First-principles data

When amorphous W74Pt19Al7 is calculated with r2SCAN meta-GGA (remark: a learned potential made the glass), the gravimetric density is 18.021 g cm⁻³, the CN_avg is 12.413, the bond length (mean) is 2.843 angstrom and the formation energy per atom is 0.190 eV per atom.
When BaSrZn2Ga2 (space group P-3m1) is calculated with r2SCAN meta-GGA, the PDOS(E_F) of barium 5d orbitals per eV per atom of Ba is 0.40, the PDOS(E_F) of strontium 4d orbitals per eV per atom of Sr is 0.35, the PDOS(E_F) of zinc 3d orbitals per eV per atom of Zn is 0.011, the PDOS(E_F) of gallium 4s orbitals per eV per atom of Ga is 0.017 and the PDOS(E_F) of gallium 4p orbitals per eV per atom of Ga is 0.85.
We ran r2SCAN meta-GGA on Nb9PS8 (space group P-6m2) and found that its formation energy from the elements is -1.09 eV per atom.
When Cs2PbO2 (space group P-1) is calculated with r2SCAN+rVV10, the phonon cutoff frequency is 525 cm^-1, the zone-center wavenumber ν_LO of the highest longitudinal mode is 525 cm^-1, the DOS-weighted average phonon frequency ω_av is 165 cm^-1, the Θ_D from the first moment of the phonon DOS is 317 K, the widest phononic band gap is 25 cm^-1 and the vibrational zero-point energy is 30.7 meV per atom.